Simulation summary

We ran r2SCAN+rVV10 on zinc phosphinate (Pmma) and found that its electron effective mass m* (in-plane) is 0.54 m₀, its electron density-of-states effective mass is 0.67 m₀, its NC (300 K) is 1.4e+19 cm⁻³, its energy of the next conduction band above the lowest one is 0.82 eV, its hole effective mass mh* is 2.6 m₀ and its in-plane hole effective mass is 3.6 m₀. When BaGa2HfCl8 (P2/m) is calculated with r2SCAN+rVV10, the electron effective mass m* (in-plane) is 1.9 m₀, the electron density-of-states effective mass is 2.2 m₀, the NC (300 K) is 8.2e+19 cm⁻³, the energy of the next conduction band above the lowest one is 0.06 eV, the hole effective mass mh* is 1.2 m₀ and the in-plane hole effective mass is 0.97 m₀. We ran r2SCAN+rVV10 on TiSbO3Cl (C2/m) and found that its electron effective mass m* (in-plane) is 1.4 m₀, its electron density-of-states effective mass is 3.5 m₀, its NC (300 K) is 1.7e+20 cm⁻³, its energy of the next conduction band above the lowest one is 0.22 eV, its hole effective mass mh* is 2.1 m₀ and its in-plane hole effective mass is 1.5 m₀. We ran r2SCAN+U+rVV10 on V2O2IBr (Pmm2) and found that its electron effective mass m* (in-plane) is 2.2 m₀, its electron density-of-states effective mass is 4.7 m₀, its NC (300 K) is 2.6e+20 cm⁻³, its energy distance to the next-lowest conduction band with the same spin orientation is 0.11 eV, its hole effective mass mh* is 0.77 m₀ and its in-plane hole effective mass is 0.51 m₀. We ran r2SCAN+rVV10 on InSb3S6 (Cmc21) and found that its electron effective mass m* (in-plane) is 0.50 m₀, its electron density-of-states effective mass is 1.5 m₀, its NC (300 K) is 4.4e+19 cm⁻³, its energy of the next conduction band above the lowest one is 0.21 eV, its hole effective mass mh* is 3.3 m₀ and its in-plane hole effective mass is 2.9 m₀. We ran r2SCAN+rVV10 on AgPdCl4 (P-1) and found that its electron effective mass m* (in-plane) is 4.2 m₀, its electron density-of-states effective mass is 8.6 m₀, its NC (300 K) is 6.3e+20 cm⁻³, its energy distance to the next-lowest conduction band with the same spin orientation is 0.00 eV, its hole effective mass mh* is 5.0 m₀ and its in-plane hole effective mass is 3.6 m₀. When ScUSe4 (P2/m) is calculated with r2SCAN+rVV10, the electron effective mass m* (in-plane) is 3.2 m₀, the electron density-of-states effective mass is 6.2 m₀, the NC (300 K) is 3.9e+20 cm⁻³, the energy distance to the next-lowest conduction band with the same spin orientation is 0.09 eV, the hole effective mass mh* is 1.2 m₀ and the in-plane hole effective mass is 0.93 m₀. We ran r2SCAN+rVV10 on LiInP2Se6 (C2) and found that its electron effective mass m* (in-plane) is 0.22 m₀, its electron density-of-states effective mass is 0.31 m₀, its NC (300 K) is 4.3e+18 cm⁻³, its energy of the next conduction band above the lowest one is 1.10 eV, its hole effective mass mh* is 0.76 m₀ and its in-plane hole effective mass is 0.55 m₀.